{"formula": "2H-VTe2", "xc": "r²SCAN+rVV10", "V–Te nearest-neighbor distance [Å]": 2.71}
{"formula": "TiSHI", "sg": "No. 160", "xc": "rVV10", "remark": "without LO-TO splitting", "highest-frequency Γ mode without LO–TO splitting [cm-1]": 908}
{"formula": "(10-10)-oriented TaMoAs2 surface", "sg": "No. 164", "case": "t_film = 5.7 Å", "xc": "HISS+SOC", "WF [eV]": 4.83}
{"formula": "bilayer with LaOCl on top of PbFI", "xc": "r²SCAN+rVV10", "areal binding energy [meV/Å²]": 9.71, "van der Waals gap [Å]": 3.54}
{"formula": "ZrTaC2", "sg": "R-3m", "xc": "DFT (LDA)", "electronic density of states near the Fermi level (within about 0.2 eV) [states/eV per atom]": 0.282, "avg. Fermi velocity vF [10⁵ m/s]": 7.226}
{"formula": "Sr6Si2NF", "sg": "No. 225", "xc": "r²SCAN+rVV10", "average Bader volume of Sr [Å^3]": 20.6, "average Bader volume of Si [Å^3]": 53.2, "average Bader volume of N [Å^3]": 17.8, "average Bader volume of F [Å^3]": 14.0}
{"formula": "CdGa4P4S", "sg": "R3m", "case": "Sm on Cd's site, in the growth that favours it most", "xc": "r²SCAN with HSE06 band edges", "formation energy E_f of the defect with charge +1 for a Fermi level at the top of the valence band [eV]": 0.78, "formation energy E_f of the defect with charge 0 for a Fermi level at the top of the valence band [eV]": 3.12}
{"formula": "SrCu2", "sg": "I41/amd", "xc": "hybrid DFT (HSE06)", "calculated VBM–CBM gap [eV]": 0.00}
{"formula": "Sc6Ge2SbS3", "sg": "No. 12", "xc": "DFT (r2SCAN)", "germanium electric field gradient (Vzz) [×10²¹ V/m²]": -1.35, "Ge-site field-gradient asymmetry parameter": 0.28, "modulus of the germanium nuclear quadrupole coupling e²Qq/h [MHz]": 6.39, "highest-frequency Ge NQR line [MHz]": 1.06, "antimony electric field gradient (Vzz) [×10²¹ V/m²]": 1.96, "Sb-site field-gradient asymmetry parameter": 0.69}
{"formula": "C14H18Cl2CrN2", "sg": "No. 2", "xc": "r²SCAN+rVV10", "ΔHf [eV atom⁻¹]": -0.21}
{"formula": "a-Lu0.8Si0.2O1.6 on top of GaAs", "xc": "r²SCAN with hybrid band edges", "remark": "a learned potential made the glass; this method failed its lab check", "electron injection barrier [eV]": 2.01, "hole injection barrier [eV]": 2.85}
{"formula": "Sc5Zr2", "sg": "No. 15", "xc": "DFT (r2SCAN)", "zirconium electric field gradient (Vzz) [×10²¹ V/m²]": 4.91, "Zr-site field-gradient asymmetry parameter": 0.33, "modulus of the zirconium nuclear quadrupole coupling e²Qq/h [MHz]": 20.9, "highest-frequency Zr NQR line [MHz]": 6.13}
{"formula": "Zr7O8N4", "sg": "P1", "case": "interstitial H", "xc": "DFT (r2SCAN)", "remark": "may include the filling of a band", "H–host binding energy for a single guest atom [eV]": -1.58}
{"formula": "baddeleyite-type TiO2", "sg": "P21/c", "case": "V on Ti's site", "xc": "hybrid DFT (HSE06)", "(+1/0) donor level above the valence band [eV]": 1.54, "(+1/0) donor level below the conduction band [eV]": 2.30, "(0/-1) acceptor level above the valence band [eV]": 2.36, "(0/-1) acceptor level below the conduction band [eV]": 1.48}
{"formula": "Al2SiSe", "sg": "No. 122", "xc": "DFT-PBEsol", "remark": "doubtful", "ε(0)": 13.4}
{"formula": "TaWTi2C4", "sg": "No. 160", "xc": "HSE03", "electronic density of states near the Fermi level (within about 0.2 eV) [states/eV per atom]": 0.281}
{"formula": "Cu4CoSn2S7", "sg": "No. 5", "xc": "r²SCANh", "remark": "not the ground state", "calculated VBM–CBM gap [eV]": 0.84}
{"formula": "Cs2WBr4F2", "sg": "C2/m", "xc": "r²SCAN+U+rVV10", "E_above_hull [meV per atom]": 27, "density ρ [g/cc]": 5.00}
{"formula": "ZrO2", "sg": "P21/c", "case": "Y migration by the vacancy mechanism, monoclinic, on Zr's site, paired with a vacancy of Zr, charge -5", "xc": "DFT (r2SCAN)", "remark": "The guest and the vacancy have formal charges of one sign, so they may repel, and be kept together only by the definition", "barrier to migration in the [0 0 1] direction [eV]": 2.37, "energy at the top of the highest solute-atom jump [eV]": 2.23, "(1 0 0) in-plane migration barrier (upper bound) [eV]": 2.85, "Em (3D, upper bound) [eV]": 3.74}
{"formula": "Sr2LuNbO6 double perovskite", "case": "T/K = 300", "xc": "DFT (r2SCAN)", "frequency at 50% cumulative lattice thermal conductivity for 100 nm grains [cm-1]": 73, "frequency at 90% cumulative lattice thermal conductivity for 100 nm grains [cm-1]": 226}
{"formula": "LaSc5Al3", "sg": "P63/mcm", "xc": "DFT (r2SCAN)", "R(450 nm) [%]": 50, "R(550 nm) [%]": 48, "R(633 nm) [%]": 50, "R(650 nm) [%]": 51}
{"formula": "YAgZrS4", "sg": "Imma", "xc": "DFT (r2SCAN)", "average energy of the polar longitudinal-optic modes [meV]": 35}
{"formula": "MnTi(BO3)2", "sg": "No. 148", "xc": "r²SCAN+U", "oxygen electric field gradient (Vzz) [×10²¹ V/m²]": -5.95, "O-site field-gradient asymmetry parameter": 0.76, "modulus of the oxygen nuclear quadrupole coupling e²Qq/h [MHz]": 3.68, "highest-frequency O NQR line [MHz]": 1.01}
{"formula": "LaAgZnIn", "sg": "F-43m", "xc": "DFT-PBEsol", "lowest Γ-point phonon frequency excluding acoustic modes (imaginary reported as negative) [cm-1]": 98.83}
{"formula": "In2Ga13RhO24", "sg": "P1", "xc": "r²SCANh", "calculated VBM–CBM gap [eV]": 2.24}
{"formula": "LaYO4", "sg": "No. 1", "case": "+4.5% biaxial (010) strain at constant perpendicular cell length", "xc": "DFT (r2SCAN)", "lowest Γ-point phonon frequency excluding acoustic modes (imaginary reported as negative) [cm-1]": 93.27, "orientationally averaged electronic relative permittivity εr,∞": 3.869, "mean long-wavelength refractive index": 1.967}
{"formula": "K2TiSi6O15", "sg": "No. 2", "xc": "DFT (r2SCAN)", "potassium electric field gradient (Vzz) [×10²¹ V/m²]": -1.06, "K-site field-gradient asymmetry parameter": 0.99, "modulus of the potassium nuclear quadrupole coupling e²Qq/h [MHz]": 1.55, "highest-frequency K NQR line [MHz]": 0.891, "titanium electric field gradient (Vzz) [×10²¹ V/m²]": 2.05, "Ti-site field-gradient asymmetry parameter": 0.44}
{"formula": "Sc3Hf2Sb3", "sg": "No. 193", "xc": "DFT (r2SCAN)", "ε2^inter(3 eV)": 11, "ε2^inter(5 eV)": 11}
{"formula": "C12H16O5", "sg": "No. 2", "xc": "r²SCAN+rVV10", "ΔHf [eV atom⁻¹]": -0.21}
{"formula": "Mg3Au2Al", "sg": "Ibam", "xc": "DFT (r2SCAN)", "spectral width of the hyperbolic regime [eV]": 0.00, "average imaginary part of the interband relative permittivity (800–2500 nm)": 69}
{"formula": "(100)-oriented Nb2FeB2 surface", "sg": "No. 127", "case": "a half layer of Fe termination above B", "xc": "DFT (r2SCAN)", "azimuthally averaged tensile surface stress [N/m]": 2.3}
{"formula": "Na(110)/rock salt-type TiC(001) stack", "xc": "r²SCAN+rVV10", "work of interfacial separation per unit area [J m-2]": 1.00, "work of adhesion (lesser of the work of separation and twice the metal surface energy) [J m-2]": 0.53, "Young's contact angle [degrees]": 0, "interlayer distance at the interface [Å]": 2.50}